Computed values

At the r2SCAN level, intermetallic CoNiPd₁₄ in No. 38 shows a nearest-neighbour bond length d(Co–Pd) of 2.66 Å, a nearest-neighbour bond length d(Ni–Pd) of 2.66 Å and a dNN(Pd–Pd) of 2.71 Å. According to r2SCAN, V2FeCo9 in P4/mmm has a dNN(Co–Co) of 2.49 Å, a nearest-neighbour bond length d(Fe–Co) of 2.49 Å and a nearest-neighbour bond length d(V–Co) of 2.49 Å. At the r2SCAN level, intermetallic La₅CoGa₂ in No. 55 shows a nearest-neighbour bond length d(La–Co) of 2.53 Å and a nearest-neighbour bond length d(La–Ga) of 3.15 Å. According to r2SCAN, yttrium cobalt germanide (YCo₄Ge₂) in No. 136 has a nearest-neighbour bond length d(Co–Ge) of 2.40 Å and a nearest-neighbour bond length d(Y–Ge) of 2.87 Å. According to r2SCAN, magnesium tantalum oxide (Mg₂Ta₂O₇) in No. 2 has a nearest-neighbour bond length d(Ta–O) of 1.87 Å and a nearest-neighbour bond length d(Mg–O) of 1.96 Å. At the r²SCAN+rVV10 level, Ag₂SiTe₃ in No. 44 shows a nearest-neighbour bond length d(Si–Te) of 2.48 Å and a nearest-neighbour bond length d(Ag–Te) of 2.74 Å. According to r²SCAN+rVV10, KLi(NH₂)₂ in No. 62 has a nearest-neighbour bond length d(N–H) of 1.02 Å, a nearest-neighbour bond length d(Li–N) of 2.05 Å and a nearest-neighbour bond length d(K–N) of 2.78 Å. At the r2SCAN level, intermetallic Zr₄FeZn in No. 124 shows a dNN(Fe–Fe) of 2.64 Å, a dNN(Zn–Zn) of 2.64 Å and a nearest-neighbour bond length d(Zr–Fe) of 2.76 Å. According to r2SCAN, intermetallic LiPd₃Ga in No. 63 has a nearest-neighbour bond length d(Li–Pd) of 2.53 Å and a nearest-neighbour bond length d(Pd–Ga) of 2.54 Å. According to r²SCAN+rVV10, Au₂In₂Se₃S in No. 5 has a nearest-neighbour bond length d(Au–S) of 2.35 Å, a nearest-neighbour bond length d(Au–Se) of 2.44 Å and a nearest-neighbour bond length d(In–Se) of 2.55 Å. At the r²SCAN+rVV10 level, mercury niobium chloride (Hg₂NbCl₅) in No. 107 shows a nearest-neighbour bond length d(Nb–Cl) of 2.25 Å and a dNN(Hg–Hg) of 2.79 Å. At the r2SCAN level, yttrium germanide (YGe₂) in No. 63 shows a dNN(Ge–Ge) of 2.50 Å and a nearest-neighbour bond length d(Y–Ge) of 2.95 Å.